Simulation summary

[r2SCAN shifted to the HSE06 gap] Na2UF8 (I4/mmm): refractive index at long wavelengths = 1.60, electronic permittivity = 2.57, refractive index at 589 nm = 1.64, birefringence at long wavelengths = 0.018, birefringence at 589 nm = 0.020, Abbe number = 25
[r2SCAN+U] Ra3Ta2VO9 (P-3m1): mean electron mass = 1.30 m_e